DFT results

lutetium tungsten oxide Lu2WO6 (space group P2/c, no. 13)
functional: r2SCAN meta-GGA
r2SCAN phonon thermal conductivity in the a direction at 300 K from Boltzmann transport theory: 4.88 W/(m·K)
κ_L along b at 300 K (r2SCAN, phonon BTE): 5.72 W/(m·K)
c-axis phonon thermal conductivity κ_ph at T = 300 K (Boltzmann transport equation, r²SCAN meta-GGA): 4.91 W/(m·K)
phonon mean free path at 50% cumulative lattice thermal conductivity at 300 K (BTE, r2SCAN): 51.2 nm
isotopically pure average lattice thermal conductivity at 300 K (r2SCAN, BTE): 5.10 W/(m·K)
four-phonon (4ph) share of scattering among the phonons responsible for heat transport at 300 K from the Peierls–Boltzmann equation in r2SCAN: 4.0 %

TlSbO3 (space group P6322, no. 182)
functional: r²SCAN+rVV10
r2SCAN phonon thermal conductivity in the a direction at 300 K from Boltzmann transport theory: 4.59 W/(m·K)
κ_L along b at 300 K (r2SCAN, phonon BTE): 4.59 W/(m·K)
c-axis phonon thermal conductivity κ_ph at T = 300 K (Boltzmann transport equation, r²SCAN meta-GGA): 0.63 W/(m·K)
phonon mean free path at 50% cumulative lattice thermal conductivity at 300 K (BTE, r2SCAN): 8.9 nm
isotopically pure average lattice thermal conductivity at 300 K (r2SCAN, BTE): 3.30 W/(m·K)
four-phonon (4ph) share of scattering among the phonons responsible for heat transport at 300 K from the Peierls–Boltzmann equation in r2SCAN: 9.0 %

ZnAl2Se4 (space group I-4)
functional: r2SCAN meta-GGA
r2SCAN phonon thermal conductivity in the a direction at 300 K from Boltzmann transport theory: 8.73 W/(m·K)
κ_L along b at 300 K (r2SCAN, phonon BTE): 8.73 W/(m·K)
c-axis phonon thermal conductivity κ_ph at T = 300 K (Boltzmann transport equation, r²SCAN meta-GGA): 10.68 W/(m·K)
phonon mean free path at 50% cumulative lattice thermal conductivity at 300 K (BTE, r2SCAN): 123.1 nm
isotopically pure average lattice thermal conductivity at 300 K (r2SCAN, BTE): 9.73 W/(m·K)
four-phonon (4ph) share of scattering among the phonons responsible for heat transport at 300 K from the Peierls–Boltzmann equation in r2SCAN: 7.0 %

HgGa4Sb4Te (space group R3m, no. 160)
functional: r2SCAN meta-GGA
r2SCAN phonon thermal conductivity in the a direction at 300 K from Boltzmann transport theory: 4.81 W/(m·K)
κ_L along b at 300 K (r2SCAN, phonon BTE): 4.81 W/(m·K)
c-axis phonon thermal conductivity κ_ph at T = 300 K (Boltzmann transport equation, r²SCAN meta-GGA): 1.30 W/(m·K)
phonon mean free path at 50% cumulative lattice thermal conductivity at 300 K (BTE, r2SCAN): 29.1 nm
isotopically pure average lattice thermal conductivity at 300 K (r2SCAN, BTE): 3.69 W/(m·K)
four-phonon (4ph) share of scattering among the phonons responsible for heat transport at 300 K from the Peierls–Boltzmann equation in r2SCAN: 22.4 %

Mg3MoN4 (space group Pmn21)
functional: r2SCAN meta-GGA
r2SCAN phonon thermal conductivity in the a direction at 300 K from Boltzmann transport theory: 40.97 W/(m·K)
κ_L along b at 300 K (r2SCAN, phonon BTE): 33.60 W/(m·K)
c-axis phonon thermal conductivity κ_ph at T = 300 K (Boltzmann transport equation, r²SCAN meta-GGA): 42.95 W/(m·K)
phonon mean free path at 50% cumulative lattice thermal conductivity at 300 K (BTE, r2SCAN): 144.7 nm
isotopically pure average lattice thermal conductivity at 300 K (r2SCAN, BTE): 42.19 W/(m·K)
four-phonon (4ph) share of scattering among the phonons responsible for heat transport at 300 K from the Peierls–Boltzmann equation in r2SCAN: 2.5 %

BiInTe (space group Pnma)
functional: r2SCAN meta-GGA
r2SCAN phonon thermal conductivity in the a direction at 300 K from Boltzmann transport theory: 1.64 W/(m·K)
κ_L along b at 300 K (r2SCAN, phonon BTE): 4.40 W/(m·K)
c-axis phonon thermal conductivity κ_ph at T = 300 K (Boltzmann transport equation, r²SCAN meta-GGA): 0.93 W/(m·K)
phonon mean free path at 50% cumulative lattice thermal conductivity at 300 K (BTE, r2SCAN): 40.3 nm
isotopically pure average lattice thermal conductivity at 300 K (r2SCAN, BTE): 2.34 W/(m·K)
four-phonon (4ph) share of scattering among the phonons responsible for heat transport at 300 K from the Peierls–Boltzmann equation in r2SCAN: 11.1 %

RhSbSe (space group P213, no. 198)
functional: r2SCAN meta-GGA
r2SCAN phonon thermal conductivity in the a direction at 300 K from Boltzmann transport theory: 16.13 W/(m·K)
κ_L along b at 300 K (r2SCAN, phonon BTE): 16.13 W/(m·K)
c-axis phonon thermal conductivity κ_ph at T = 300 K (Boltzmann transport equation, r²SCAN meta-GGA): 16.13 W/(m·K)
phonon mean free path at 50% cumulative lattice thermal conductivity at 300 K (BTE, r2SCAN): 87.4 nm
isotopically pure average lattice thermal conductivity at 300 K (r2SCAN, BTE): 16.98 W/(m·K)
four-phonon (4ph) share of scattering among the phonons responsible for heat transport at 300 K from the Peierls–Boltzmann equation in r2SCAN: 3.8 %